1. YbCoIn5 [P4/mmm, No. 123]: r2SCAN ΔEf -0.28 eV per atom